| crystal | space group | method | result |
|---|---|---|---|
| NiAs-type SnCu | - | PET-OMat-S (machine-learned potential) | unit cell volume 77.63 Å³; number of atoms in the cell 4 |
| LiRuF₆ | R3̄ | r²SCAN | conventional cell volume (hexagonal axes, 24 atoms) 295.5 Å³; volume per atom 12.31 Å³ |
| Zr2AlN | R-3m | r2SCAN+rVV10 | volume of the conventional unit cell (hexagonal axes) 195.8 Å³; number of formula units Z 3 |
| alpha-aluminum trifluoride | R3̄c | PBE | cell volume (hexagonal axes, Z = 6) 283.0 Å³ |
| GaB₃N₄ | Cm | PET-OMAD-S (machine-learned potential) | volume of the conventional unit cell (Z = 2) 115.0 Å³ |
| SiSe2 | Ibam | PBE+D3(BJ) | conventional cell volume 323.6 Å³; number of formula units Z 4 |
| Sr₂CoTiO₆ | Fm3̄m | r²SCAN | unit-cell volume 446.0 Å³; number of formula units Z 4; volume per atom 11.15 Å³ |
| Ti₂NiZn₅ | I4/mmm | r²SCAN | unit cell volume (16 atoms) 221.7 Å³ |
| Al2BP3O12 | P1 | r²SCAN | unit-cell volume (18 atoms) 237.8 Å³ |
| Zr₃SnC₂ | P6₃/mmc | r²SCAN | volume of the conventional unit cell 197.2 Å³; number of formula units Z 2 |
| Pt₁₀TlInAsP | Pmm2 | PBEsol | volume of the conventional unit cell 224.1 Å³; number of formula units Z 1 |
| Pt₂B | P6₃/mmc | PET-OMat (a learned potential that was trained on PBE), at its own relaxed structure and not DFT's | unit cell volume 78.12 Å³; number of formula units Z 2; volume per atom 13.02 Å³ |
| Ca₃Ga₃As₄ | P2₁/m | r²SCAN | unit-cell volume 951.6 Å³; number of formula units Z 4 |
| BaSr₂TeS₂ | Cc | MACE-MPA-0 (machine-learned potential) | volume of the unit cell 800.7 Å³; number of atoms in the cell 24 |
| Hf2IrCuSn2 | I-42d | r²SCAN | unit cell volume 487.7 Å³; number of atoms in the cell 24 |
| Ca₃Mg₂N₃I | R3m | PBE | unit cell volume (hexagonal axes, Z = 3) 479.2 Å³; volume per atom 17.75 Å³ |